Task: estimate the PBEsol result for AlB2-type yttrium diboride [P6/mmm, #191].
Answer: density 5.172 g/cm³, mean distance to the nearest neighbour 2.156 Å, lattice constant a 3.275 Å, lattice constant c 3.821 Å and mean distance from the Y site to its 12 nearest neighbours 2.688 Å
When it is measured, the density is 5.07 g/cm³ (AlB2 type, X-ray density) and a = 3.304, c = 3.846 Å (AlB2 type).

Task: estimate the r²SCAN result for pyrochlore sodium antimonate.
Answer: density 4.74 g/cm³, energy above competing phases 40 meV/atom and cohesive energy 4.18 eV/atom
As measured, NaSbO3 (R-3) has a density of 4.8 g/cm³ (powder, commercial grade, about 95% pure).

Q: What does r2SCAN+rVV10 give for MgPtSi [Pnma]?
A: The volume is 15.9 Å³/atom.

Task: estimate the VASP (HSE06 on PBE+U geometries) result for the Ca–P pair in the 30 nm Ga₁₉In₁₇N₃₆ layer.
Answer: level above the valence edge 0.8035 eV, barrier to electron capture 0.120 eV, log10 of the SRH lifetime -8.45 s and internal quantum efficiency at 1000 A/cm² 17.0 %